Computed values

AlSb in F-43m; optB88-vdW (remark: doubtful); mean electron effective mass 0.17 m_e; vs observed: electron mass 0.3 m_e (mean value)
ordered Sc0.5Ga0.5N in R-3m, under 16 GPa pressure; PBEsol; mean electron effective mass 0.46 m_e
ordered In0.5Sc0.5N in P3m1; PBE; mean electron effective mass 0.20 m_e
CaZn2As2 in P-3m1, on the lattice of CaZn2P2; PBE; mean electron effective mass 0.30 m_e
TiCoAs in F-43m, using the TiCoSb cell parameters; LDA; mean electron effective mass 3.08 m_e
KAs4O6I in P6/mmm; MS2; mean electron effective mass 0.37 m_e
CdZnSe2 in P-4m2; PBEsol; mean electron effective mass 0.07 m_e
Li3PS4 in I-42m, at 2.5 GPa; PBE; mean electron effective mass 1.07 m_e